DFT results

Ru2Al [Cmcm] / r2SCAN / mean Bader atomic volume of ruthenium 17.6 Å3 / mean Bader atomic volume of aluminum 4.9 Å3
MnSnBr4 [C2/m] / r2SCAN+U+rVV10 / total magnetic moment per atom 0.00 μ_B/atom
YMgPt2Si2 [P-3m1] / r2SCAN / enthalpy of formation -1.02 eV per atom
m-HfO2, strontium incorporated on the hafnium sublattice complexed with tantalum incorporated on the hafnium sublattice (Sr_Hf–Ta_Hf) / r2SCAN / (0/-1) CTL above the VBM 0.29 eV / (-1/-2) CTL above the VBM 4.26 eV